DFT results

r2SCAN, at 300 K with vibrations gives Hf4ZnC2N in R-3m a r2SCAN volume at room temperature including vibrational effects of 14.06 Å3/atom.